Simulation summary

InMg$_2$Rh$_2$ (Immm) / r2SCAN / Fermi-level density of states: 0.30 per eV per atom